| Compound | Space group | Method | Result |
|---|---|---|---|
| In3AsSb2 | No. 156 | DFT (PBEsol) | unit-cell volume 194.9 Å³; number of formula units Z 1; volume per atom 32.48 Å³ |
| Fe6CoRh | No. 139 | DFT (r2SCAN) | unit-cell volume 192.8 Å³; number of formula units Z 2 |
| Rh6PdPt | Cmmm | DFT (r2SCAN) | unit-cell volume (16 atoms) 224.8 Å³; volume per atom 14.05 Å³ |
| AlInN2 | No. 115 | revTPSS | unit-cell volume (4 atoms) 51.73 Å³ |
| Hg2NiOF4 | No. 36 | PBE+U | unit-cell volume 556.2 Å³; number of formula units Z 4 |
| Ti2SSeTe2 | P3m1 | rVV10 | unit-cell volume (6 atoms) 148.7 Å³ |
| alpha-CsPbI3 | - | vdW-DF | unit-cell volume 272.1 Å³; number of formula units Z 1 |
| Pb2ZrTiO6 | No. 99 | PET-OMAD-S+D3(BJ) (machine-learned potential) | unit-cell volume 130.5 Å³; number of atoms in the cell 10 |
| Sc2RuNi | No. 225 | vdW-DF-C09 | unit-cell volume (Z = 4) 247.9 Å³ |
| U2SiB | No. 31 | DFT (r2SCAN) | unit-cell volume (8 atoms) 132.6 Å³ |
| GaSiO3 | No. 1 | DFT (r2SCAN) | unit-cell volume 297.6 Å³; number of formula units Z 4; volume per atom 14.88 Å³ |
| BiSbSTeSe | Cm | r2SCAN+D3(BJ) | unit-cell volume (20 atoms) 588.5 Å³ |
| Ni2Mo | No. 194 | PET-OMat-S (machine-learned potential) | unit-cell volume 146.0 Å³; number of formula units Z 4; volume per atom 12.17 Å³ |
| Ru2O2IBr3 | No. 1 | DFT (LDA) | unit-cell volume 158.9 Å³; number of formula units Z 1; volume per atom 19.87 Å³ |
| LuCr2Si2 | No. 139 | DFT (r2SCAN) | unit-cell volume 162.5 Å³; number of formula units Z 2 |
| Y5AgSe8 | No. 82 | SevenNet-0 (machine-learned potential) | unit-cell volume 667.9 Å³; number of formula units Z 2 |